Simulation summary

orthorhombic BaSrZn2O4 in Amm2 | r2SCAN, of the electrons alone, at long wavelengths | birefringence δ: 0.078 | refractive index (RI): 2.002
Li8SiO6 in P63cm | HSE06, of the electrons alone, at long wavelengths | birefringence δ: 0.007 | refractive index (RI): 1.603
monoclinic CuGaTi2O6 in C2/m | r2SCAN, of the electrons alone, at long wavelengths | birefringence δ: 0.547 | refractive index (RI): 2.229
monoclinic Sr3CaHf4O12 in Pm | PBE0, of the electrons alone, at long wavelengths | birefringence δ: 0.010 | refractive index (RI): 1.964
monoclinic Li2Si2O5 in P21/c | r2SCAN, of the electrons alone, at long wavelengths | birefringence δ: 0.022 | refractive index (RI): 1.578 [measured: Li2Si2O5 (phase not stated): refractive index 1.55]